Simulation summary

r²SCAN predicts that TaFe$_{4}$Sn (F$\bar{4}$3m, No. 216) has an interband ε2 (0.5 eV) of 48, an interband ε2 (0.75 eV) of 44, an interband ε2 (1 eV) of 59, an interband ε2 (1.25 eV) of 51, an interband ε2 (1.5 eV) of 40 and an interband ε2 (2 eV) of 28.
HSEsol gives Cu$_{12}$Nb$_{3}$SbTe$_{16}$ (R3m, No. 160) (nonmagnetic calculation) a calculated band gap of 0.61 eV.